Simulation summary

Ga1 N1 Nb1 Ti1 [P-6m2]
functional: DFT-r2SCAN
quadrupole coupling size (Nb): 24.9 MHz
highest NQR line (Nb): 4.15 MHz
field gradient Vzz (N): 0.15 ×10²¹ V/m²
field gradient's asymmetry (N): 0.00
quadrupole coupling size (N): 0.076 MHz
highest NQR line (N): 0.057 MHz

ordered Hf0.5Ti0.5FeRhAl [P-4m2]
functional: DFT-r2SCAN
quadrupole coupling size (Ti): 0.044 MHz
highest NQR line (Ti): 0.009 MHz
field gradient Vzz (Fe): -0.29 ×10²¹ V/m²
field gradient's asymmetry (Fe): 0.77
field gradient Vzz (Rh): -0.35 ×10²¹ V/m²
field gradient's asymmetry (Rh): 0.59